Calculated properties

| Compound | Symmetry | Method | Result |
|---|---|---|---|
| intermetallic Sc₂RhPt | Fm3̄m, cubic | GGA-PBE | unit cell volume (Z = 4) 279.0 Å³ |
| Li5Mg | P-62m | MEAM (force field) | unit cell volume (Z = 1) 122.7 Å³ |
| ringwoodite (Mg₂SiO₄) | - | SCAN | cell volume V (56 atoms) 519.0 Å³ |
| lead oxide (PbO₂) | P2₁/c, monoclinic | r²SCAN | volume of the conventional unit cell (Z = 6) 248.8 Å³; volume per atom 13.82 Å³ |
| vanadium selenide (V₃Se₂) | I4/mmm, tetragonal | r2SCAN+rVV10 | unit cell volume 164.0 Å³; number of atoms in the cell 10 |
| titanium vanadium indium carbide (TiV₃In₂C₂) | P3m1, trigonal | SevenNet-0 (machine-learned potential) | volume of the unit cell (8 atoms) 110.4 Å³ |
| lanthanum titanium aluminum oxide (La₂TiAl₃O₉) | Cmmm, orthorhombic | MACE-MPA-0 (machine-learned potential) | unit cell volume 318.4 Å³; number of atoms in the cell 30 |
| alpha-Ge | - | GFN1-xTB (tight binding) | unit cell volume 195.0 Å³; number of atoms in the cell 8 |
| L21 Ru₂TiGe | - | BEEF-vdW | unit cell volume 226.1 Å³; number of atoms in the cell 16; volume per atom 14.13 Å³ |
| zirconium tungsten telluride (ZrWTe₈) | P422, tetragonal | GGA-PBEsol | unit cell volume (10 atoms) 286.5 Å³ |
| ScHf₅Nb₂Mn₈Fe₃ | P6̄m2, hexagonal | r²SCAN | unit cell volume 302.3 Å³; number of atoms in the cell 19 |
| tin selenide (Sn₃Se₄) | P2₁/c, monoclinic | r2SCAN+rVV10 | unit-cell volume 371.8 Å³; number of formula units Z 2; volume per atom 26.56 Å³ |
| hexagonal ReB₂ | - | GGA-PBEsol | volume of the unit cell (6 atoms) 53.88 Å³ |
| intermetallic RuNi₃Cu₃Al | R3m, rhombohedral | PET-OMat-S (machine-learned potential) | conventional cell volume (hexagonal axes) 286.6 Å³; number of atoms in the cell 24 |
| antifluorite Mg₂Pb | - | GGA-PBEsol | cell volume V 317.0 Å³; number of atoms in the cell 12 |
| Si | C2/m, monoclinic | r²SCAN | cell volume 335.3 Å³; number of atoms in the cell 16 |